DFT results

compound & symmetry & method & result \\
\hline
cubic LiYFeH$_{6}$ (lithium yttrium iron hydride) & #216 & r²SCAN & unit cell volume (36 atoms) 290.5 Å³; volume per atom 8.070 Å³ \\
Ti2N2ClBr & R3m & PET-OMat-S+D3(BJ) (machine-learned potential) & conventional cell volume (hexagonal axes) 275.3 Å³; number of atoms in the cell 18; volume per atom 15.30 Å³ \\
rhombohedral InGaP$_{2}$ (indium gallium phosphide) & #160 & CHGNet 0.3.0 (machine-learned potential) & cell volume V (hexagonal axes, 48 atoms) 1112 Å³; volume per atom 23.16 Å³ \\
rhombohedral Mo$_{6}$Cu$_{7}$ intermetallic & #166 & MACE-MPA-0 (machine-learned potential) & unit cell volume (hexagonal axes) 525.1 Å³; number of atoms in the cell 39 \\
tetragonal Cs$_{2}$Sr$_{2}$BiAs (cesium strontium bismuth arsenide) & #99 & PBEsol & cell volume V (Z = 1) 264.5 Å³ \\
CaHOBr & P63mc & PBEsol & volume of the conventional unit cell (8 atoms) 134.5 Å³; volume per atom 16.81 Å³ \\
tetragonal YTiPt$_{6}$ intermetallic & #123 & r2SCAN+SOC & unit cell volume (Z = 1) 128.5 Å³ \\
rhombohedral Li$_{4}$CuCl$_{5}$ (lithium copper chloride) & #160 & r²SCAN & volume of the conventional unit cell (hexagonal axes, Z = 3) 599.2 Å³ \\
orthorhombic AlInO$_{2}$Cl$_{2}$ & #25 & LDA & unit cell volume 98.15 Å³; number of atoms in the cell 6; volume per atom 16.36 Å³ \\
trigonal In$_{2}$Ga$_{2}$N$_{3}$As & #156 & r²SCAN & unit cell volume (8 atoms) 129.0 Å³ \\
tetragonal La$_{2}$Rh$_{5}$Te$_{3}$ (lanthanum rhodium telluride) & #115 & r²SCAN & unit cell volume 210.7 Å³; number of formula units Z 1 \\
orthorhombic NbCuNi$_{6}$ intermetallic & #65 & PBEsol & unit cell volume (Z = 2) 180.5 Å³; volume per atom 11.28 Å³ \\
KAsF6 & R-3 & PET-MAD-S 1.6 (machine-learned potential) & unit cell volume (hexagonal axes) 329.1 Å³; number of atoms in the cell 24; volume per atom 13.71 Å³ \\
Ag3TeS & P21/c & r2SCAN+rVV10 & unit cell volume 444.4 Å³; number of formula units Z 4 \\
triclinic Dy$_{2}$CuGe$_{4}$O$_{12}$ & #2 & r²SCAN & cell volume V 250.4 Å³; number of formula units Z 1 \\
indium monotelluride-II & - & optB86b-vdW & cell volume (Z = 4) 241.7 Å³ \\